Computed values

Calculations on negative charge carriers (e⁻) in Sr₂NCl in R-3m, #166 with r2SCAN with spin–orbit coupling yield a 300 K Seebeck coefficient when doped to 1e+18 carriers per cubic centimeter of -526 uV/K, a 300 K Seebeck coefficient when doped to 1e+19 carriers per cubic centimeter of -330 uV/K, a 300 K Seebeck coefficient when doped to 1e+20 carriers per cubic centimeter of -148 uV/K and a 300 K Seebeck coefficient when doped to 1e+21 carriers per cubic centimeter of -40 uV/K. Calculations on mobile holes (h⁺) in rock-salt PbTe in Fm-3m, #225 with r2SCAN with spin–orbit coupling (remark: The undoped crystal's own electrons and holes change the coefficient by 10 μV/K or more up to 10¹⁸ per cm³ at 300 K, up to 10¹⁹ at 600 K and up to 10²⁰ at 900 K, and the second set's often at heavier doping and lower temperature too. Those values hang on the gap, and on giving electrons and holes the same relaxation time. r2SCAN usually makes a gap too narrow. HSE06 gives these bands a gap of 0.20 eV) yield a 300 K Seebeck coefficient when doped to 1e+18 carriers per cubic centimeter of 242 uV/K, a 300 K Seebeck coefficient when doped to 1e+19 carriers per cubic centimeter of 150 uV/K, a 300 K Seebeck coefficient when doped to 1e+20 carriers per cubic centimeter of 143 uV/K and a 300 K Seebeck coefficient when doped to 1e+21 carriers per cubic centimeter of 51 uV/K. Calculations on mobile holes (h⁺) in NaNb₃O₈ in Ibam, #72 with HSE06 with spin–orbit coupling yield a 300 K Seebeck coefficient when doped to 1e+18 carriers per cubic centimeter of 695 uV/K, a 300 K Seebeck coefficient when doped to 1e+19 carriers per cubic centimeter of 496 uV/K, a 300 K Seebeck coefficient when doped to 1e+20 carriers per cubic centimeter of 298 uV/K and a 300 K Seebeck coefficient when doped to 1e+21 carriers per cubic centimeter of 101 uV/K. Calculations on negative charge carriers (e⁻) in SrAl₂S₄ in Cccm, #66 with HSE06 with spin–orbit coupling yield a 300 K Seebeck coefficient when doped to 1e+18 carriers per cubic centimeter of -517 uV/K, a 300 K Seebeck coefficient when doped to 1e+19 carriers per cubic centimeter of -321 uV/K, a 300 K Seebeck coefficient when doped to 1e+20 carriers per cubic centimeter of -149 uV/K and a 300 K Seebeck coefficient when doped to 1e+21 carriers per cubic centimeter of -42 uV/K. With r2SCAN with spin–orbit coupling, we obtain for negative charge carriers (e⁻) in zircon-type YVO₄ a 300 K Seebeck coefficient when doped to 1e+18 carriers per cubic centimeter of -518 uV/K, a 300 K Seebeck coefficient when doped to 1e+19 carriers per cubic centimeter of -322 uV/K, a 300 K Seebeck coefficient when doped to 1e+20 carriers per cubic centimeter of -142 uV/K and a 300 K Seebeck coefficient when doped to 1e+21 carriers per cubic centimeter of -38 uV/K. Calculations on mobile holes (h⁺) in K₃ZnH₅ in I4/mcm, #140 with HSE06 with spin–orbit coupling yield a 300 K Seebeck coefficient when doped to 1e+18 carriers per cubic centimeter of 611 uV/K, a 300 K Seebeck coefficient when doped to 1e+19 carriers per cubic centimeter of 414 uV/K, a 300 K Seebeck coefficient when doped to 1e+20 carriers per cubic centimeter of 229 uV/K and a 300 K Seebeck coefficient when doped to 1e+21 carriers per cubic centimeter of 102 uV/K. With r2SCAN with spin–orbit coupling, we obtain for mobile holes (h⁺) in Al₂SnO₄ in Ama2, #40 a 300 K Seebeck coefficient when doped to 1e+18 carriers per cubic centimeter of 700 uV/K, a 300 K Seebeck coefficient when doped to 1e+19 carriers per cubic centimeter of 502 uV/K, a 300 K Seebeck coefficient when doped to 1e+20 carriers per cubic centimeter of 307 uV/K and a 300 K Seebeck coefficient when doped to 1e+21 carriers per cubic centimeter of 133 uV/K. Calculations on mobile holes (h⁺) in Y₂CrO₆ in C2/c, #15 with r2SCAN with spin–orbit coupling yield a 300 K Seebeck coefficient when doped to 1e+18 carriers per cubic centimeter of 763 uV/K, a 300 K Seebeck coefficient when doped to 1e+19 carriers per cubic centimeter of 565 uV/K, a 300 K Seebeck coefficient when doped to 1e+20 carriers per cubic centimeter of 368 uV/K and a 300 K Seebeck coefficient when doped to 1e+21 carriers per cubic centimeter of 181 uV/K.